According to r2SCAN, the (10-10) surface of HgGaAsTe in P3m1 has a surface energy of 0.21 J m⁻². According to r2SCAN, the β-Mn-type Al2Mo3C (100) surface (outermost layer half a plane of MoC, subsurface Al) has a surface energy of 2.51 J m⁻². According to r2SCAN, the (31-1) surface of Ni5Si3 in C2/c (no spin) has a surface energy of 2.06 J m⁻². At the r2SCAN+rVV10 level, the Ga2LiSbTe2 (001) surface in I-4m2, tetragonal shows a surface energy of 0.45 J m⁻². According to r2SCAN, the Sn2Ni3Mn (0001) surface in P-3m1, trigonal has a surface energy of 0.99 J m⁻². At the r2SCAN level, the Sc3AsSe2 (103) surface in Immm, orthorhombic shows a surface energy of 0.60 J m⁻². According to r2SCAN+rVV10, the Al2LaGe2 (10-13) surface in P-3m1, trigonal has a surface energy of 0.94 J m⁻². According to r2SCAN+rVV10, the Ca2SeS (10-10) surface in P63/mmc, hexagonal has a surface energy of 0.81 J m⁻².